| Formula | Symmetry | Functional | Remark | Total spin moment [μB/formula unit] |
|---|---|---|---|---|
| tetragonal Na2MnKrI4 | No. 121 | r2SCAN | - | 5.00 |
| tetragonal Li2PdH2 | No. 139 | r2SCAN | - | 0.00 |
| orthorhombic Ti2P | No. 58 | r2SCAN | - | 0.00 |
| HgSb2 | P-3m1 | r2SCAN+rVV10 | - | 0.00 |
| orthorhombic CaCo2O4 | No. 59 | PBEsol | - | 0.00 |
| triclinic Y36NbW5O72 | No. 2 | r2SCAN | the magnetic order is undecided | 0.96 |
| cubic Ra2LaOsO6 | No. 225 | PBEsol | other calculations of this phase find no net moment | 2.83 |
| orthorhombic CoNi2 | No. 63 | r2SCAN | - | 3.35 |
| Dy3Lu2Se7 | C2/m | r2SCAN | 4f moments left out | 0.00 |
| orthorhombic KSc2CrF10 | No. 51 | PBE+U | - | 0.00 |
| rhombohedral ScZrNbAl3 | No. 160 | r2SCAN | - | 0.00 |
| MoMn3B4 | Pm | r2SCAN | - | 7.25 |
| monoclinic NiBe2B3 | No. 11 | r2SCAN | - | 0.00 |
| hexagonal EuFe6Ga2Ge4 | No. 191 | PBE+U | another spin order may be lower | 3.08 |
| Sc2CS | P63/mmc | r2SCAN | - | 0.00 |
| In2HfI6 | P21/c | r2SCAN+rVV10 | - | 0.00 |
| tetragonal ZrTi2Co3 | No. 123 | r2SCAN | - | 2.83 |
| hexagonal NaHg2 | No. 191 | PBEsol | - | 0.00 |
| marokite (CaMn2O4) | - | r2SCAN+U | - | 0.00 |
| triclinic C6H23N3NiO7Se | No. 2 | rVV10 | another spin order may be lower | 2.00 |
| UW4Te11O48 | P-1 | r2SCANh | - | 0.00 |
| rhombohedral InGeTe3 | No. 148 | HSE06+D3 | - | 0.00 |
| Ta3Ir | Pm-3n | PBE | - | 0.00 |
| rhombohedral Ru5Ir4 | No. 166 | r2SCAN | - | 0.00 |
| hexagonal YMn3B2 | No. 191 | r2SCAN | - | 6.77 |
| FrWCl7 | P-1 | r2SCAN | - | 0.00 |
| monoclinic CsCoCl4 | No. 14 | r2SCAN+U | - | 2.00 |
| EuF2 | Fm-3m | r2SCAN | the magnetic order is undecided | 7.00 |
| monoclinic RuIr2Co | No. 8 | PBEsol | doubtful; another spin order may be lower | 1.41 |
| Sr4Mn2Fe7O17 | P1 | r2SCAN | another spin order may be lower | 15.99 |
| tetragonal SrY2PdO5 | No. 127 | r2SCAN+rVV10 | - | 0.00 |
| tetragonal MnPtNi6 | No. 123 | PBE | another spin order may be lower | 6.82 |